DFT results

Q: What does r2SCAN give for IrNi$_{5}$ [P$\bar{6}$2m, No. 189]?
A: The energy above hull is 27 meV/atom, the cohesive energy is 5.04 eV/atom, the states at Fermi level is 1.16 per eV per atom, the unenhanced Sommerfeld coefficient is 16.44 mJ/(mol K²), the density is 11.93 g/cm³ and the formation energy with spin-orbit coupling is 0.017 eV/atom.

Q: What does r2SCAN give for SrAg2Si2 [I4/mmm]?
A: The energy above hull is 9 meV/atom, the cohesive energy is 3.68 eV/atom, the states at Fermi level is 0.28 per eV per atom, the unenhanced Sommerfeld coefficient is 3.25 mJ/(mol K²) and the density is 5.91 g/cm³.
Experiment gives SrAg2Si2 (I4/mmm) a density of 5.94 g/cm³ (ThCr2Si2 type, X-ray density, X-ray diffraction).

Task: estimate the r2SCAN+rVV10 result for Ag$_{2}$TeSe$_{2}$ [C2/m, No. 12].
Answer: energy above hull 86 meV/atom, cohesive energy 2.85 eV/atom, states at Fermi level 0.21 per eV per atom, unenhanced Sommerfeld coefficient 2.50 mJ/(mol K²), density 6.95 g/cm³ and formation energy with spin-orbit coupling 0.000 eV/atom

Task: estimate the r2SCAN result for IrNi$_{4}$Hf [F$\bar{4}$3m, No. 216].
Answer: energy above hull 1 meV/atom, cohesive energy 5.76 eV/atom, states at Fermi level 0.63 per eV per atom, unenhanced Sommerfeld coefficient 8.94 mJ/(mol K²), density 13.49 g/cm³ and formation energy with spin-orbit coupling -0.418 eV/atom

Task: estimate the r2SCAN result for Au$_{2}$Pd$_{6}$B [Fm$\bar{3}$m, No. 225].
Answer: energy above hull 6 meV/atom, cohesive energy 4.39 eV/atom, states at Fermi level 0.26 per eV per atom, unenhanced Sommerfeld coefficient 5.58 mJ/(mol K²), density 13.05 g/cm³ and formation energy with spin-orbit coupling -0.209 eV/atom

Q: What does r2SCAN give for Sn$_{8}$In$_{3}$Sr$_{3}$ [Immm, No. 71]?
A: The energy above hull is 118 meV/atom, the cohesive energy is 3.05 eV/atom, the states at Fermi level is 0.46 per eV per atom, the unenhanced Sommerfeld coefficient is 15.3 mJ/(mol K²), the density is 6.12 g/cm³ and the formation energy with spin-orbit coupling is -0.289 eV/atom.

Q: What does r2SCAN give for GaZr$_{3}$Hf$_{3}$Sb$_{2}$ [P$\bar{6}$2m, No. 189]?
A: The energy above hull is 0.0 meV/atom, the cohesive energy is 5.60 eV/atom, the states at Fermi level is 0.30 per eV per atom, the unenhanced Sommerfeld coefficient is 6.48 mJ/(mol K²), the density is 9.62 g/cm³ and the formation energy with spin-orbit coupling is -0.700 eV/atom.

Task: estimate the r2SCAN result for Ga$_{3}$Nb$_{2}$Hf$_{4}$C$_{3}$ [C2/c, No. 15].
Answer: energy above hull 13 meV/atom, cohesive energy 6.59 eV/atom, states at Fermi level 0.34 per eV per atom, unenhanced Sommerfeld coefficient 9.6 mJ/(mol K²), density 10.21 g/cm³ and formation energy with spin-orbit coupling -0.788 eV/atom

Q: What does r2SCAN give for InAu$_{3}$Y$_{2}$ [Fmmm, No. 69]?
A: The energy above hull is 92 meV/atom, the cohesive energy is 4.29 eV/atom, the states at Fermi level is 0.49 per eV per atom, the unenhanced Sommerfeld coefficient is 6.90 mJ/(mol K²), the density is 11.08 g/cm³ and the formation energy with spin-orbit coupling is -0.828 eV/atom.

Q: What does r2SCAN give for BiZrIrO6 [P-31c]?
A: The energy above hull is 114 meV/atom, the cohesive energy is 5.40 eV/atom, the states at Fermi level is 0.27 per eV per atom, the unenhanced Sommerfeld coefficient is 5.67 mJ/(mol K²), the density is 8.03 g/cm³ and the formation energy with spin-orbit coupling is -1.790 eV/atom.

Task: estimate the r2SCAN result for Tl$_{5}$Ca$_{3}$ [Cmcm, No. 63].
Answer: energy above hull 1 meV/atom, cohesive energy 2.49 eV/atom, states at Fermi level 0.40 per eV per atom, unenhanced Sommerfeld coefficient 7.52 mJ/(mol K²), density 8.30 g/cm³ and formation energy with spin-orbit coupling -0.464 eV/atom

Q: What does r2SCAN give for LaCrFeC2 [I-4m2]?
A: The energy above hull is 90 meV/atom, the cohesive energy is 5.58 eV/atom, the states at Fermi level is 0.44 per eV per atom, the unenhanced Sommerfeld coefficient is 5.15 mJ/(mol K²) and the density is 6.92 g/cm³.

Q: What does r2SCAN give for Ti2Co2Rh2ZnAl [P-4m2]?
A: The energy above hull is 33 meV/atom, the cohesive energy is 5.04 eV/atom, the states at Fermi level is 0.31 per eV per atom, the unenhanced Sommerfeld coefficient is 5.92 mJ/(mol K²) and the density is 8.06 g/cm³.

Q: What does r2SCAN give for Zn$_{6}$Ag$_{6}$La [Immm, No. 71]?
A: The energy above hull is 9 meV/atom, the cohesive energy is 2.48 eV/atom, the states at Fermi level is 0.36 per eV per atom, the unenhanced Sommerfeld coefficient is 11.0 mJ/(mol K²) and the density is 8.77 g/cm³.

Q: What does r2SCAN give for AgF (silver(I) fluoride) [Cmcm, No. 63]?
A: The energy above hull is 11 meV/atom, the cohesive energy is 3.02 eV/atom, the states at Fermi level is 0.07 per eV per atom, the unenhanced Sommerfeld coefficient is 0.32 mJ/(mol K²) and the density is 7.50 g/cm³.
In the lab, AgF (Fm-3m) shows a cohesive energy of 571 kJ/mol (heats of formation). In the lab, AgF (rock salt (B1), Fm-3m) shows a density of 7.076 g/cm³.

Task: estimate the r2SCAN result for Ru$_{5}$Zr$_{4}$Y [P4/mmm, No. 123].
Answer: energy above hull 0.0 meV/atom, cohesive energy 6.50 eV/atom, states at Fermi level 0.26 per eV per atom, unenhanced Sommerfeld coefficient 6.0 mJ/(mol K²) and density 8.95 g/cm³